[PBEsol] Al2SnTe (I-42d): volume of the unit cell (16 atoms) = 480.3 Å³, volume per atom = 30.02 Å³
[SevenNet-0 (machine-learned potential)] MgTiO3 (C2/m): volume of the unit cell = 238.7 Å³, number of atoms in the cell = 20
[PBEsol] rhombohedral AgScSe2 (R-3m, #166): volume of the unit cell (hexagonal axes) = 252.6 Å³, number of formula units Z = 3
[r2SCAN] monoclinic V8CrMo (C2/m, #12): volume of the unit cell (Z = 2) = 265.0 Å³
[Stillinger-Weber (force field)] trigonal HgZn2S3 (P3m1, #156): volume of the unit cell = 257.8 Å³, number of atoms in the cell = 12
[r²SCAN+D3(BJ)] trigonal HfPtSe2Te2 (P3m1, #156): volume of the unit cell (6 atoms) = 156.4 Å³
[r2SCAN] tetragonal ZrZnIn2 (P4/mmm, #123): volume of the unit cell = 79.98 Å³, number of formula units Z = 1
[HSE06] orthorhombic TiMo2Ru (Immm, #71): volume of the unit cell = 119.0 Å³, number of formula units Z = 2
[r2SCAN] tetragonal zircon BiVO4 (I4_1/amd, #141): volume of the unit cell (Z = 4) = 344.8 Å³
[r2SCAN] cubic K2PbZnF6 (Fm-3m, #225): volume of the unit cell = 681.3 Å³, number of atoms in the cell = 40
[vdW-DF-cx] tetragonal YCoSi (P4/nmm, #129): volume of the unit cell (6 atoms) = 101.5 Å³
[HSE06] anglesite (PbSO4): volume of the unit cell = 332.2 Å³, number of formula units Z = 4
[LDA] trigonal Al2PAs (P3m1, #156): volume of the unit cell = 84.78 Å³, number of formula units Z = 1, volume per atom = 21.20 Å³
[r²SCAN+rVV10] Ag2ZnSe2 (P-4m2): volume of the unit cell = 108.8 Å³, number of atoms in the cell = 5
[r2SCAN] MgPt2Zn2Ga2 (R-3m): volume of the unit cell (hexagonal axes, Z = 3) = 333.4 Å³, volume per atom = 15.88 Å³
[r2SCAN] tetragonal LiPt4PdSb (P4/mmm, #123): volume of the unit cell (Z = 1) = 115.2 Å³